| Compound | Symmetry | Method | Bulk modulus [GPa] |
|---|---|---|---|
| AlZn2NS2 | #36 | SevenNet-0+D3(BJ) (machine-learned potential) | 93 |